DFT results

| crystal | method | remark | intrinsic S at T = 300 K (DOS scattering model) [uV/K] | intrinsic S at T = 600 K (DOS scattering model) [uV/K] | intrinsic S at T = 900 K (DOS scattering model) [uV/K] |
|---|---|---|---|---|---|
| rock-salt LaBi | r²SCAN with spin–orbit coupling | The undoped crystal's own electrons and holes change the coefficient by 10 μV/K or more up to 10²⁰ per cm³ at 300 K, up to 10²⁰ at 600 K and up to 10²¹ at 900 K, and the second set's often at heavier doping and lower temperature too. Those values, of which some even have their sign reversed, hang on the overlap, and on giving electrons and holes the same relaxation time. r2SCAN can close a real gap. HSE06 gives these bands no gap | 0 | 0 | 0 |